Simulation summary

At the PET-MAD-S 1.6 (machine-learned potential) level, orthorhombic HfMo3 (space group Immm) shows a cell volume V (8 atoms) of 134.9 Å³.

At the EAM (force field) level, orthorhombic Fe2Co2Ni3Pt (space group Fmmm) shows a cell volume V (32 atoms) of 363.3 Å³.

According to SCAN, Mo2SiGe3 (space group Amm2) has a cell volume V of 174.1 Å³ and a number of atoms in the cell of 12.

At the PBEsol level, zinc-blende AlP shows a cell volume V (Z = 4) of 163.8 Å³.

According to PBEsol, AgCuAsO4 (space group I-4) has a cell volume V (14 atoms) of 185.2 Å³.

According to PBE, orthorhombic Ba3Ti2SnO9 (space group Cmmm) has a cell volume V (Z = 2) of 409.1 Å³.

According to r2SCAN, monoclinic NaLi3Be2Te3S (space group Cm) has a cell volume V of 429.0 Å³, a number of formula units Z of 2 and a volume per atom of 21.45 Å³.

At the r2SCAN level, tetragonal ScPt5Sn2 (space group I4/mmm) shows a cell volume V (16 atoms) of 273.2 Å³.

According to PET-OMat-S (machine-learned potential), Cu2SiSe3 (space group Cmc21) has a cell volume V of 510.8 Å³ and a number of formula units Z of 4.

At the r2SCAN level, tetragonal ordered KBr0.5Cl0.5 (space group P4/mmm) shows a cell volume V (4 atoms) of 135.0 Å³.

According to PBEsol, monoclinic SrBaO4 (space group C2/m) has a cell volume V of 177.8 Å³ and a number of formula units Z of 2.

At the r2SCAN level, monoclinic Ta4CuAgGa2 (space group Pm) shows a cell volume V of 132.5 Å³ and a number of atoms in the cell of 8.

At the r2SCAN level, monoclinic Na3Hg2F8 (space group C2/m) shows a cell volume V (26 atoms) of 372.6 Å³.

According to PBEsol, rhombohedral Ti2V3Pd (space group R-3m) has a cell volume V (hexagonal axes, 18 atoms) of 262.5 Å³.

At the r²SCAN+rVV10 level, orthorhombic Ca3Pt2Bi3 (space group Cmcm) shows a cell volume V of 824.3 Å³ and a number of formula units Z of 4.

At the PET-OMAD-S (machine-learned potential) level, rhombohedral Sb3Te2 (space group R-3m) (remark: doubtful: it relaxed to a cell whose proportions differ from the given one's by over 8%) shows a cell volume V (hexagonal axes) of 454.2 Å³ and a number of formula units Z of 3.